Compound & Space group & Method & Remark & Result \\
\hline
orthorhombic LaRhO$_3$ & Pnma & r2SCAN + spin-orbit coupling & The undoped crystal's own electrons and holes change the coefficient by 10 μV/K or more up to 10¹⁸ per cm³ at 600 K and up to 10¹⁹ at 900 K, and the second set's often at heavier doping and lower temperature too. Those values, of which some even have their sign reversed, hang on the gap, and on giving electrons and holes the same relaxation time. r2SCAN usually makes a gap too narrow. HSE06 gives these bands a gap of 2.12 eV & Seebeck coefficient at zero doping and T = 600 K -209 μV K⁻¹; Seebeck coefficient at zero doping and T = 900 K -238 μV K⁻¹ \\
orthorhombic ordered Ba$_{0.5}$Sr$_{1.5}$Ge & Pmc2$_1$ & HSE06 + spin-orbit coupling & - & intrinsic c-axis thermopower at 300 K -526 μV K⁻¹; intrinsic c-axis thermopower at 600 K -228 μV K⁻¹; intrinsic c-axis thermopower at 900 K -177 μV K⁻¹ \\
monoclinic MoO$_3$ & Pc & r2SCAN + spin-orbit coupling & - & thermopower S (undoped, best-conducting direction, 900 K) -369 μV K⁻¹; intrinsic Seebeck coefficient along the second most conductive axis at 900 K -278 μV K⁻¹; zero-doping Seebeck coefficient at 900 K in the third most conductive principal direction -580 μV K⁻¹ \\
monoclinic BaIr$_4$S$_8$ & C2/m & r2SCAN + spin-orbit coupling & The undoped crystal's own electrons and holes change the coefficient by 10 μV/K or more up to 10¹⁹ per cm³ at 900 K, and the second set's often at heavier doping and lower temperature too. Those values hang on the gap, and on giving electrons and holes the same relaxation time. r2SCAN usually makes a gap too narrow. HSE06 gives these bands a gap of 1.61 eV & thermopower S (undoped, best-conducting direction, 600 K) -36 μV K⁻¹; thermopower S (undoped, best-conducting direction, 900 K) 22 μV K⁻¹; intrinsic Seebeck coefficient along the second most conductive axis at 600 K -217 μV K⁻¹; zero-doping Seebeck coefficient at 600 K in the third most conductive principal direction -484 μV K⁻¹; zero-doping Seebeck coefficient at 900 K in the third most conductive principal direction -351 μV K⁻¹ \\
orthorhombic Ag$_2$GeTe$_2$Se & Cmc2$_1$ & r2SCAN + spin-orbit coupling & The undoped crystal's own electrons and holes change the coefficient by 10 μV/K or more up to 10¹⁸ per cm³ at 300 K, up to 10¹⁹ at 600 K and up to 10²⁰ at 900 K, and the second set's often at heavier doping and lower temperature too. Those values, of which some even have their sign reversed, hang on the gap, and on giving electrons and holes the same relaxation time. r2SCAN usually makes a gap too narrow. HSE06 gives these bands a gap of 0.53 eV & Seebeck coefficient at zero doping and T = 300 K -224 μV K⁻¹; Seebeck coefficient at zero doping and T = 600 K -123 μV K⁻¹; Seebeck coefficient at zero doping and T = 900 K -73 μV K⁻¹ \\
orthorhombic HgGeSe & Pmn2$_1$ & r2SCAN + spin-orbit coupling & The undoped crystal's own electrons and holes change the coefficient by 10 μV/K or more up to 10¹⁹ per cm³ at 600 K and up to 10²⁰ at 900 K, and the second set's often at heavier doping and lower temperature too. Those values, of which some even have their sign reversed, hang on the gap, and on giving electrons and holes the same relaxation time. r2SCAN usually makes a gap too narrow. HSE06 gives these bands a gap of 0.45 eV & Seebeck coefficient at zero doping and T = 300 K -212 μV K⁻¹; Seebeck coefficient at zero doping and T = 600 K -127 μV K⁻¹; Seebeck coefficient at zero doping and T = 900 K -105 μV K⁻¹ \\
monoclinic Ta$_2$PdSe$_6$ & C2/m & r2SCAN + spin-orbit coupling & The undoped crystal's own electrons and holes change the coefficient by 10 μV/K or more up to 10²⁰ per cm³ at 300 K, up to 10²⁰ at 600 K and up to 10²¹ at 900 K, and the second set's often at heavier doping and lower temperature too. Those values, of which some even have their sign reversed, hang on the overlap, and on giving electrons and holes the same relaxation time. r2SCAN can close a real gap & thermopower S (undoped, best-conducting direction, 300 K) -15 μV K⁻¹; thermopower S (undoped, best-conducting direction, 600 K) -12 μV K⁻¹; thermopower S (undoped, best-conducting direction, 900 K) -11 μV K⁻¹; intrinsic Seebeck coefficient along the second most conductive axis at 300 K -22 μV K⁻¹; intrinsic Seebeck coefficient along the second most conductive axis at 600 K -38 μV K⁻¹; intrinsic Seebeck coefficient along the second most conductive axis at 900 K -46 μV K⁻¹ \\
tetragonal ordered Mg$_{0.5}$Cd$_{0.5}$GeP$_2$ & I$\bar{4}$ & r2SCAN + spin-orbit coupling & - & Seebeck coefficient at zero doping and T = 900 K -211 μV K⁻¹ \\
hexagonal ZnIn$_2$S$_4$ & P$\bar{3}$m1 & r2SCAN + spin-orbit coupling & The undoped crystal's own electrons and holes change the coefficient by 10 μV/K or more up to 10¹⁹ per cm³ at 600 K and up to 10²⁰ at 900 K, and the second set's often at heavier doping and lower temperature too. Those values, of which some even have their sign reversed, hang on the gap, and on giving electrons and holes the same relaxation time. r2SCAN usually makes a gap too narrow. HSE06 gives these bands a gap of 1.00 eV & intrinsic a-axis thermopower at 300 K -678 μV K⁻¹; intrinsic a-axis thermopower at 600 K -346 μV K⁻¹; intrinsic a-axis thermopower at 900 K -229 μV K⁻¹ \\
monoclinic PtGe$_2$Te$_2$Se$_2$ & C2/m & HSE06 + spin-orbit coupling & - & thermopower S (undoped, best-conducting direction, 300 K) -390 μV K⁻¹; thermopower S (undoped, best-conducting direction, 600 K) -180 μV K⁻¹; thermopower S (undoped, best-conducting direction, 900 K) -107 μV K⁻¹; intrinsic Seebeck coefficient along the second most conductive axis at 300 K -392 μV K⁻¹; intrinsic Seebeck coefficient along the second most conductive axis at 600 K -127 μV K⁻¹; intrinsic Seebeck coefficient along the second most conductive axis at 900 K -43 μV K⁻¹ \\
hexagonal SrNiO$_3$ & - & r2SCAN+U + spin-orbit coupling & - & Seebeck coefficient at zero doping and T = 900 K -77 μV K⁻¹ \\
hexagonal NaBaP & P$\bar{6}$2m & r2SCAN + spin-orbit coupling & - & Seebeck coefficient at zero doping and T = 900 K -269 μV K⁻¹ \\
trigonal Y$_2$CH$_2$ & P$\bar{3}$m1 & HSE06 + spin-orbit coupling & - & intrinsic a-axis thermopower at 300 K -28 μV K⁻¹; intrinsic a-axis thermopower at 600 K -29 μV K⁻¹; intrinsic a-axis thermopower at 900 K -27 μV K⁻¹; intrinsic c-axis thermopower at 300 K -38 μV K⁻¹; intrinsic c-axis thermopower at 600 K -47 μV K⁻¹; intrinsic c-axis thermopower at 900 K -50 μV K⁻¹ \\
orthorhombic Sr$_2$PdO$_3$ & Immm & r2SCAN + spin-orbit coupling & The undoped crystal's own electrons and holes change the coefficient by 10 μV/K or more up to 10¹⁹ per cm³ at 600 K and up to 10²⁰ at 900 K, and the second set's often at heavier doping and lower temperature too. Those values, of which some even have their sign reversed, hang on the gap, and on giving electrons and holes the same relaxation time. r2SCAN usually makes a gap too narrow. HSE06 gives these bands a gap of 2.03 eV & intrinsic a-axis thermopower at 300 K -175 μV K⁻¹; intrinsic a-axis thermopower at 600 K -214 μV K⁻¹; intrinsic a-axis thermopower at 900 K -175 μV K⁻¹; undoped b-axis Seebeck coefficient at 300 K -598 μV K⁻¹; undoped b-axis Seebeck coefficient at 600 K -323 μV K⁻¹; undoped b-axis Seebeck coefficient at 900 K -232 μV K⁻¹ \\
monoclinic Sr$_2$ZnAsN & P2$_1$/m & r2SCAN + spin-orbit coupling & The undoped crystal's own electrons and holes change the coefficient by 10 μV/K or more up to 10¹⁸ per cm³ at 900 K, and the second set's often at heavier doping and lower temperature too. Those values hang on the gap, and on giving electrons and holes the same relaxation time. r2SCAN usually makes a gap too narrow & thermopower S (undoped, best-conducting direction, 600 K) 728 μV K⁻¹; thermopower S (undoped, best-conducting direction, 900 K) 498 μV K⁻¹; intrinsic Seebeck coefficient along the second most conductive axis at 600 K -409 μV K⁻¹; intrinsic Seebeck coefficient along the second most conductive axis at 900 K -268 μV K⁻¹; zero-doping Seebeck coefficient at 600 K in the third most conductive principal direction -184 μV K⁻¹; zero-doping Seebeck coefficient at 900 K in the third most conductive principal direction -218 μV K⁻¹ \\
tetragonal MgGeAs$_2$ & I$\bar{4}$2d & HSE06 + spin-orbit coupling & - & Seebeck coefficient at zero doping and T = 900 K -405 μV K⁻¹ \\
tetragonal Sr$_8$P$_5$F & I$\bar{4}$ & r2SCAN + spin-orbit coupling & - & Seebeck coefficient at zero doping and T = 900 K -357 μV K⁻¹ \\
HgAg2GeO4 & Fmm2, No. 42 & r2SCAN + spin-orbit coupling & The undoped crystal's own electrons and holes change the coefficient by 10 μV/K or more up to 10²¹ per cm³ at 300 K, up to 10²¹ at 600 K and up to 10²¹ at 900 K, and the second set's often at heavier doping and lower temperature too. Those values, of which some even have their sign reversed, hang on the overlap, and on giving electrons and holes the same relaxation time. r2SCAN can close a real gap. HSE06 gives these bands a gap of 0.81 eV & intrinsic c-axis thermopower at 300 K -34 μV K⁻¹; intrinsic c-axis thermopower at 600 K -65 μV K⁻¹; intrinsic c-axis thermopower at 900 K -80 μV K⁻¹ \\
Bi2MgTe4 & R-3m & r2SCAN + spin-orbit coupling & The undoped crystal's own electrons and holes change the coefficient by 10 μV/K or more up to 10¹⁸ per cm³ at 300 K, up to 10¹⁹ at 600 K and up to 10²⁰ at 900 K, and the second set's often at heavier doping and lower temperature too. Those values, of which some even have their sign reversed, hang on the gap, and on giving electrons and holes the same relaxation time. r2SCAN usually makes a gap too narrow. HSE06 gives these bands a gap of 0.16 eV & Seebeck coefficient at zero doping and T = 300 K -100 μV K⁻¹; Seebeck coefficient at zero doping and T = 600 K -83 μV K⁻¹; Seebeck coefficient at zero doping and T = 900 K -67 μV K⁻¹ \\
Ba2Zn2O2TeSe & P3m1 & r2SCAN + spin-orbit coupling & - & intrinsic a-axis thermopower at 600 K -240 μV K⁻¹; intrinsic a-axis thermopower at 900 K -223 μV K⁻¹; intrinsic c-axis thermopower at 600 K -1121 μV K⁻¹; intrinsic c-axis thermopower at 900 K -769 μV K⁻¹ \\
orthorhombic SrGeSe$_2$ & Pmc2$_1$ & r2SCAN + spin-orbit coupling & The undoped crystal's own electrons and holes change the coefficient by 10 μV/K or more up to 10¹⁸ per cm³ at 900 K, and the second set's often at heavier doping and lower temperature too. Those values hang on the gap, and on giving electrons and holes the same relaxation time. r2SCAN usually makes a gap too narrow. HSE06 gives these bands a gap of 1.07 eV & intrinsic a-axis thermopower at 900 K -94 μV K⁻¹; undoped b-axis Seebeck coefficient at 600 K -468 μV K⁻¹; undoped b-axis Seebeck coefficient at 900 K -323 μV K⁻¹; intrinsic c-axis thermopower at 600 K -273 μV K⁻¹; intrinsic c-axis thermopower at 900 K -218 μV K⁻¹ \\
hexagonal Rb$_3$Sb & P6$_3$/mmc & r2SCAN + spin-orbit coupling & The undoped crystal's own electrons and holes change the coefficient by 10 μV/K or more up to 10¹⁹ per cm³ at 600 K and up to 10²⁰ at 900 K, and the second set's often at heavier doping and lower temperature too. Those values, of which some even have their sign reversed, hang on the gap, and on giving electrons and holes the same relaxation time. r2SCAN usually makes a gap too narrow. HSE06 gives these bands a gap of 0.59 eV & Seebeck coefficient at zero doping and T = 300 K -614 μV K⁻¹; Seebeck coefficient at zero doping and T = 600 K -301 μV K⁻¹; Seebeck coefficient at zero doping and T = 900 K -214 μV K⁻¹ \\
NaLi3Si6 & Pnma & r2SCAN + spin-orbit coupling & The undoped crystal's own electrons and holes change the coefficient by 10 μV/K or more up to 10¹⁸ per cm³ at 300 K, up to 10¹⁹ at 600 K and up to 10²⁰ at 900 K, and the second set's often at heavier doping and lower temperature too. Those values hang on the gap, and on giving electrons and holes the same relaxation time. r2SCAN usually makes a gap too narrow. HSE06 gives these bands a gap of 0.47 eV & intrinsic c-axis thermopower at 300 K 62 μV K⁻¹; intrinsic c-axis thermopower at 600 K 30 μV K⁻¹ \\
monoclinic SnSe$_3$ & P2$_1$/m & r2SCAN + spin-orbit coupling & The undoped crystal's own electrons and holes change the coefficient by 10 μV/K or more up to 10²⁰ per cm³ at 300 K, up to 10²⁰ at 600 K and up to 10²¹ at 900 K, and the second set's often at heavier doping and lower temperature too. Those values hang on the overlap, and on giving electrons and holes the same relaxation time. r2SCAN can close a real gap. HSE06 gives these bands no gap & Seebeck coefficient at zero doping and T = 300 K 13 μV K⁻¹; Seebeck coefficient at zero doping and T = 600 K 18 μV K⁻¹; Seebeck coefficient at zero doping and T = 900 K 18 μV K⁻¹ \\